Computed values

formula & symmetry & system & experiment & theory & remark & result \\
\hline
Ga3Mg4Pd2 & C2/m & - & - & r2SCAN & - & shear elastic modulus 38.5 GPa; elastic modulus 98.5 GPa; Poisson's ratio (μ) 0.28; ρ_calc 5.38 g/cm³; incompressibility K 71.3 GPa; universal elastic anisotropy (A_U) 0.82 \\
Cd2MgS3 & P-3m1 & biaxially strained by +4.5% in the (0001) plane, cell otherwise fixed & - & r2SCAN & - & average nearest-neighbor distance 2.756 angstrom; shortest Mg–X distance (X in the first shell) 2.725 angstrom; longest Mg–neighbour distance in the first coordination sphere 2.725 angstrom \\
BaGa6La2 & P6/mmm & - & - & r2SCAN & - & Ba 5p orbital occupancy per atom 5.9; normalized first moment of the occupied Ba 5p projected density of states about E_F -13.19 eV; La 5d orbital occupancy per atom 1.9; normalized first moment of the occupied La 5d projected density of states about E_F -1.66 eV; La 4f orbital occupancy per atom 0.1; normalized first moment of the occupied La 4f projected density of states about E_F -1.38 eV \\
Ga4Pd3RhSr2 & P-4m2 & - & - & r2SCAN & - & ρλ along the worst axis 25.9 ×10⁻¹⁶ Ω m² \\
CaNi2O8P2 & C2/c & - & - & r2SCAN+U & - & V_zz at the Ca nucleus 2.13 ×10²¹ V/m²; EFG asymmetry parameter η at the Ca site 0.81; Ca quadrupolar coupling magnitude 2.10 MHz; highest ν_NQR(Ca) 0.419 MHz \\
(101)-oriented AlSn2Ti5 surface & I4/mcm & 11.5 Å thick film & - & LDA & - & density of states N(E) averaged over approximately E_F ± 0.2 eV 1.303 states/eV per atom \\
Cu4InSc & F-43m & - & - & r2SCAN & - & lowest zone-center optical phonon frequency (negative if imaginary) 108.4 cm-1 \\
(110)-oriented Ba2BiO6Sc surface & Fm-3m & half a plane of O termination above Ba2BiScO2, from the bulk band edges & - & HSE06 & - & surface IP 7.33 eV \\
AsB2P & P-4m2 & +0.75% (100) biaxial strain & - & PBEsol & - & calculated E_gap 0.86 eV \\
BaWO3(SeO3) & P21/c & - & - & r2SCAN & - & calculated smallest valence-to-conduction band separation at the same k-point 4.15 eV; calculated E_gap with SO coupling 3.95 eV \\
Au(001) on a 4H-type SiC(11−20) substrate & - & - & Au on SiC: work of adhesion 0.26 J/m² (1423 K, liquid metal) & r2SCAN+rVV10 & this method failed its lab check & work of separation 2.25 J/m^2; min(W_sep, 2γ_metal) 2.25 J/m^2; contact angle θ 52 deg \\
monoclinic hafnium oxide & - & W incorporated on the Hf sublattice paired with Sr incorporated on the Hf sublattice (W_Hf–Sr_Hf) & - & r2SCAN & - & lowest obtained energy ΔE_min at 4.54 Å defect spacing and charge 0, measured from the closest-pair configuration 0.64 eV \\
6H-Ba4O9Ta2 & P63/m & p-type conduction & - & r2SCAN with spin–orbit coupling & The holes are so heavy that they may hop rather than move in bands, which the calculation assumes & S (300 K, doping 1e+18 cm⁻³) 754 uV/K; S (300 K, doping 1e+19 cm⁻³) 556 uV/K; S (300 K, doping 1e+20 cm⁻³) 358 uV/K; S (300 K, doping 1e+21 cm⁻³) 160 uV/K \\
Mg3Mn4S8 & C2/m & - & - & HSE06 & - & calculated E_gap 0.00 eV \\
Ca6TeSe5 & C2/m & at 300 K & - & r2SCAN+rVV10 & - & phonon thermal conductivity (κ_ph) 7.8 W m⁻¹ K⁻¹; lattice thermal conductivity κ_l in the absence of isotopic disorder 8.2 W m⁻¹ K⁻¹; κ_L at 100 nm grain size 4.5 W m⁻¹ K⁻¹; thermal diffusivity due to phonons 5.3 mm²/s; heat capacity at constant volume (C_v) 1.48 MJ/(m³ K); heat-capacity-weighted anharmonic linewidth-to-frequency ratio in percent 0.96 \\
SrNiRhSb2 & P4/nmm & - & - & r2SCAN & - & calculated E_gap with SO coupling 0.00 eV \\